DFT results

According to r2SCAN+rVV10, Sr₃TlBi₂ (Immm) has an absorption of a small sphere in water (400 to 700 nm) of 14 μm²/μm³ and an absorption of a small sphere in water (700 to 1350 nm) of 4.1 μm²/μm³.
At the r²SCAN level, Sc6FeGa2 (P-62m) shows an absorption of a small sphere in water (400 to 700 nm) of 19 μm²/μm³ and an absorption of a small sphere in water (700 to 1350 nm) of 6.8 μm²/μm³.
At the r²SCAN level, Ru4Al3Si (P4/mmm) shows an absorption of a small sphere in water (400 to 700 nm) of 21 μm²/μm³ and an absorption of a small sphere in water (700 to 1350 nm) of 7.8 μm²/μm³.
According to r²SCAN, Fe₃Co₅ (R3̄m) has an absorption of a small sphere in water (400 to 700 nm) of 14 μm²/μm³ and an absorption of a small sphere in water (700 to 1350 nm) of 6.1 μm²/μm³.
At the r²SCAN level, ScMnAl₅ (P4/mmm) shows an absorption of a small sphere in water (400 to 700 nm) of 14 μm²/μm³ and an absorption of a small sphere in water (700 to 1350 nm) of 4.6 μm²/μm³.
At the r²SCAN level, Sr₄Ca₃Sn₃N₂ (Cmmm) shows an absorption of a small sphere in water (400 to 700 nm) of 12 μm²/μm³ and an absorption of a small sphere in water (700 to 1350 nm) of 3.4 μm²/μm³.
At the r²SCAN level, PtSc₆Se₅ (C2/m) shows an absorption of a small sphere in water (400 to 700 nm) of 22 μm²/μm³ and an absorption of a small sphere in water (700 to 1350 nm) of 8.6 μm²/μm³.
At the r²SCAN level, Sc₄P₃S (Cmmm) shows an absorption of a small sphere in water (400 to 700 nm) of 12 μm²/μm³ and an absorption of a small sphere in water (700 to 1350 nm) of 11 μm²/μm³.
At the r²SCAN level, Hf2N (Pnnm) shows an absorption of a small sphere in water (400 to 700 nm) of 17 μm²/μm³ and an absorption of a small sphere in water (700 to 1350 nm) of 6.9 μm²/μm³.
At the r²SCAN level, Mg₂Pd₃Au (Cmmm) shows an absorption of a small sphere in water (400 to 700 nm) of 22 μm²/μm³ and an absorption of a small sphere in water (700 to 1350 nm) of 5.3 μm²/μm³.
According to r²SCAN, Mg₂InSn₂ (P4/mbm) has an absorption of a small sphere in water (400 to 700 nm) of 9.2 μm²/μm³ and an absorption of a small sphere in water (700 to 1350 nm) of 2.5 μm²/μm³.
At the r2SCAN+rVV10 level, BaScAs (P4/nmm) shows an absorption of a small sphere in water (400 to 700 nm) of 14 μm²/μm³ and an absorption of a small sphere in water (700 to 1350 nm) of 11 μm²/μm³.
At the r²SCAN level, SrPt₂Cd₄ (P4₂/mnm) shows an absorption of a small sphere in water (400 to 700 nm) of 21 μm²/μm³ and an absorption of a small sphere in water (700 to 1350 nm) of 5.6 μm²/μm³.
According to r²SCAN, Y2Ni3Ga (P63/mmc) has an absorption of a small sphere in water (400 to 700 nm) of 15 μm²/μm³ and an absorption of a small sphere in water (700 to 1350 nm) of 4.6 μm²/μm³.
According to r²SCAN, Y₂NiIrSi₄ (Amm2) has an absorption of a small sphere in water (400 to 700 nm) of 18 μm²/μm³ and an absorption of a small sphere in water (700 to 1350 nm) of 7.4 μm²/μm³.
According to r²SCAN, Sr2CuNiN2 (Pmmm) has an absorption of a small sphere in water (400 to 700 nm) of 15 μm²/μm³ and an absorption of a small sphere in water (700 to 1350 nm) of 11 μm²/μm³.